First-principles data

PBEsol predicts that rhombohedral F1 H7 Lu8 O8 in R3m, #160 (under an applied pressure of 20 GPa) has a volume of 10 Å^3/atom.
r²SCAN gives tetragonal La6Au3N2 (lanthanum gold nitride) in I4/mmm, #139 a volume of 27 Å^3/atom.
MACE-MPA-0 (machine-learned potential) predicts that orthorhombic Mn3 Mo1 Nb3 Ta3 W2 in Imm2, #44 has a volume of 16 Å^3/atom.
r²SCAN predicts that HfCoPtIn in F-43m has a volume of 17 Å^3/atom.
r²SCAN+rVV10 gives orthorhombic Au3Bi2Sb (gold bismuth antimonide) in Cmcm, #63 a volume of 25 Å^3/atom.
r²SCAN predicts that monoclinic MgTi4Se8 (magnesium titanium selenide) in C2/m, #12 has a volume of 22 Å^3/atom.
r²SCAN predicts that tetragonal V2AuAl intermetallic in P4/mmm, #123 has a volume of 15 Å^3/atom.
PBEsol gives trigonal Ba3CoV2O9 (barium cobalt vanadium oxide) in P-3m1, #164 a volume of 12 Å^3/atom.